{"compound": "Hf₂SrRa₂O₇", "space_group": "I4/mmm, No. 139", "system": "same cell size and shape as Ba₂SrHf₂O₇", "method": "HSE06", "⟨d_NN⟩ [Å]": 2.234, "average distance from the Ra site to its 9 nearest neighbors [Å]": 2.896}
{"compound": "Sn₂Ir₂Zn", "space_group": "P3̄m1, No. 164", "system": "same cell size and shape as MgIr₂Sn₂", "method": "r²SCAN", "⟨d_NN⟩ [Å]": 2.705, "average distance from the Zn site to its 6 nearest neighbors [Å]": 2.736}
{"compound": "Mn₆MgSe₅Te₂", "space_group": "R3m, No. 160", "system": "same cell size and shape as MgZn₆Se₅Te₂", "method": "r²SCAN", "⟨d_NN⟩ [Å]": 2.516, "average distance from the Mn site to its 4 nearest neighbors [Å]": 2.523}
{"compound": "IrCdRbCl₆ (112̄0) surface", "space_group": "P312, No. 149", "system": "6.5 Å thick layer", "method": "HSE06", "⟨d_NN⟩ [Å]": 2.417, "slab thickness d between the centres of the outermost atoms [Å]": 6.215, "minimum atomic pair distance r_min [Å]": 2.241}
{"compound": "AgNaC₂ (110) surface", "space_group": "P4/mmm, No. 123", "system": "7.9 Å thick layer", "method": "HSE06", "⟨d_NN⟩ [Å]": 1.803, "slab thickness d between the centres of the outermost atoms [Å]": 5.499, "minimum atomic pair distance r_min [Å]": 1.237}
{"compound": "AlB3N4", "space_group": "Cm", "system": "+1.6% uniaxial strain along [100], other dimensions held", "method": "r2SCAN+rVV10", "⟨d_NN⟩ [Å]": 1.513, "shortest bond length from B to its first coordination sphere [Å]": 1.466, "first-shell B bond distance (max.) [Å]": 1.475}
{"compound": "ThCr2Si2-type Fe₂ErGe₂ (100) surface", "system": "3.9 Å thick layer", "method": "PBEsol", "⟨d_NN⟩ [Å]": 2.453, "slab thickness d between the centres of the outermost atoms [Å]": 2.764, "minimum atomic pair distance r_min [Å]": 2.376}
{"compound": "ZrTeS₂", "space_group": "Pm, No. 6", "system": "+3% (001) biaxial strain, out-of-plane dimension fixed", "method": "r2SCAN+D3(BJ)", "⟨d_NN⟩ [Å]": 2.483, "shortest bond length from S to its first coordination sphere [Å]": 2.059, "first-shell S bond distance (max.) [Å]": 3.303}
{"compound": "MoSi₂", "space_group": "P6₂22, No. 180", "system": "same cell size and shape as CrSi₂", "method": "r²SCAN", "⟨d_NN⟩ [Å]": 2.448, "average distance from the Mo site to its 10 nearest neighbors [Å]": 2.497}
{"compound": "Zr₃Hf₂S₇Se₃", "space_group": "Cm, No. 8", "system": "nanosheet, 2 layers thick", "method": "HSE06+D3", "⟨d_NN⟩ [Å]": 2.566, "separation of the outermost nuclei along the surface normal [Å]": 9.409, "average interlayer spacing [Å]": 6.176}
{"compound": "Cd₂Mg₂Se₃S", "space_group": "P1, No. 1", "method": "r²SCAN", "⟨d_NN⟩ [Å]": 2.554, "unit-cell parameter b [Å]": 6.760, "average distance between S and its 4 nearest neighbours [Å]": 2.498}
{"compound": "NiY₆Ge₂", "space_group": "P6̄2m, No. 189", "system": "+2% (101̄0) biaxial strain, out-of-plane dimension fixed", "method": "r²SCAN", "⟨d_NN⟩ [Å]": 3.037, "shortest bond length from Y to its first coordination sphere [Å]": 2.958, "first-shell Y bond distance (max.) [Å]": 3.552}
{"compound": "β-Y2NCl3", "space_group": "C2/m", "system": "+2.4% uniaxial strain along [010], other dimensions held", "method": "r²SCAN", "⟨d_NN⟩ [Å]": 2.512, "shortest bond length from N to its first coordination sphere [Å]": 2.232, "first-shell N bond distance (max.) [Å]": 2.319}
{"compound": "CaY2Cu2Au", "space_group": "I4mm", "system": "on the lattice of CaY2Pt2Au", "method": "r²SCAN", "⟨d_NN⟩ [Å]": 2.985, "average distance from the Cu site to its first coordination shell [Å]": 3.229}
{"compound": "Al₃PdTi₂", "space_group": "R3̄m, No. 166", "system": "same cell size and shape as Zr₂PdAl₃", "method": "r²SCAN", "⟨d_NN⟩ [Å]": 2.753, "average distance from the Ti site to its 16 nearest neighbors [Å]": 3.131}
{"compound": "GaBi₃S₃Te₃", "space_group": "Pm, No. 6", "system": "+2.4% (001) biaxial strain, out-of-plane dimension fixed", "method": "r2SCAN+rVV10", "⟨d_NN⟩ [Å]": 2.687, "shortest bond length from Te to its first coordination sphere [Å]": 2.708, "first-shell Te bond distance (max.) [Å]": 3.076}
{"compound": "Zn₂Cs₂STe₂ (110) surface", "space_group": "C2/m, No. 12", "system": "8.2 Å thick layer", "method": "HSE06", "⟨d_NN⟩ [Å]": 2.680, "slab thickness d between the centres of the outermost atoms [Å]": 7.743, "minimum atomic pair distance r_min [Å]": 2.239}
{"compound": "RhAl3S6", "space_group": "R-3", "system": "(11-20) surface, 6.0 Å film", "method": "HSE06", "⟨d_NN⟩ [Å]": 2.266, "slab thickness d between the centres of the outermost atoms [Å]": 5.495, "minimum atomic pair distance r_min [Å]": 2.191}
{"compound": "Ta₄TiHf", "space_group": "F4̄3m, No. 216", "system": "same cell size and shape as HfZrTa₄", "method": "r²SCAN", "⟨d_NN⟩ [Å]": 2.924, "average distance from the Ti site to its 16 nearest neighbors [Å]": 3.283}
{"compound": "PbSiO₄", "space_group": "P2/c, No. 13", "system": "same cell size and shape as SnSiO₄", "method": "r²SCAN", "⟨d_NN⟩ [Å]": 1.789, "average distance from the Pb site to its 6 nearest neighbors [Å]": 2.116}
{"compound": "VPtGa", "space_group": "Cmcm", "system": "-4.5% uniaxial strain along [010], other dimensions held", "method": "PBEsol", "⟨d_NN⟩ [Å]": 2.491, "shortest bond length from Pt to its first coordination sphere [Å]": 2.427, "first-shell Pt bond distance (max.) [Å]": 2.798}
{"compound": "CrMgF₆ (112̄0) surface", "space_group": "P312, No. 149", "system": "4.8 Å thick layer", "method": "r²SCAN", "⟨d_NN⟩ [Å]": 1.823, "slab thickness d between the centres of the outermost atoms [Å]": 5.616, "minimum atomic pair distance r_min [Å]": 1.702}
{"compound": "CoRhMnSi (110) surface", "space_group": "F4̄3m, No. 216", "system": "8.1 Å thick layer", "method": "PBEsol", "⟨d_NN⟩ [Å]": 2.414, "slab thickness d between the centres of the outermost atoms [Å]": 6.460, "minimum atomic pair distance r_min [Å]": 2.316}
{"compound": "MoNbTiSi", "space_group": "P4mm, No. 99", "system": "same cell size and shape as TiNbMoGa", "method": "r²SCAN", "⟨d_NN⟩ [Å]": 2.749, "average distance from the Si site to its 14 nearest neighbors [Å]": 2.936}
{"compound": "YZn2Ga2", "space_group": "P4/nmm", "system": "(100) surface, 6.1 Å film", "method": "r²SCAN", "⟨d_NN⟩ [Å]": 2.585, "slab thickness d between the centres of the outermost atoms [Å]": 4.936, "minimum atomic pair distance r_min [Å]": 2.374}
{"compound": "SnS₂", "space_group": "Pbca, No. 61", "system": "same cell size and shape as ZrS₂", "method": "r²SCAN", "⟨d_NN⟩ [Å]": 2.528, "average distance from the Sn site to its 7 nearest neighbors [Å]": 2.663}
{"compound": "InAlPBi", "space_group": "P2221", "system": "on the lattice of InAlPSb", "method": "r²SCAN", "⟨d_NN⟩ [Å]": 2.518, "average distance from the Bi site to its 4 nearest neighbors [Å]": 2.732}
{"compound": "In2PAs", "space_group": "Pmn21", "system": "(100) surface, 6.3 Å film", "method": "HSE06", "⟨d_NN⟩ [Å]": 2.569, "slab thickness d between the centres of the outermost atoms [Å]": 4.847, "minimum atomic pair distance r_min [Å]": 2.513}
{"compound": "Ni₃Hf₂Si₄", "space_group": "P3̄m1, No. 164", "system": "same cell size and shape as Ti₂Ni₃Si₄", "method": "r²SCAN", "⟨d_NN⟩ [Å]": 2.282, "average distance from the Hf site to its 3 nearest neighbors [Å]": 2.450}
{"compound": "TiZrS₄", "space_group": "P3̄m1, No. 164", "system": "-2.25% (0001) biaxial strain, out-of-plane dimension fixed", "method": "r2SCAN+D3(BJ)", "⟨d_NN⟩ [Å]": 2.475, "shortest bond length from Ti to its first coordination sphere [Å]": 2.430, "first-shell Ti bond distance (max.) [Å]": 2.430}
{"compound": "TlAuBr₄", "space_group": "C2/m, No. 12", "system": "nanosheet, 1-layer slab", "method": "r2SCAN+rVV10", "⟨d_NN⟩ [Å]": 2.606, "separation of the outermost nuclei along the surface normal [Å]": 3.482, "lattice parameter a [Å]": 4.165, "unit-cell parameter b [Å]": 7.391}
{"compound": "Ga₂In₂P₃As", "space_group": "Pm, No. 6", "system": "+1.5% (001) biaxial strain, out-of-plane dimension fixed", "method": "r²SCAN", "⟨d_NN⟩ [Å]": 2.454, "shortest bond length from P to its first coordination sphere [Å]": 2.383, "first-shell P bond distance (max.) [Å]": 2.575}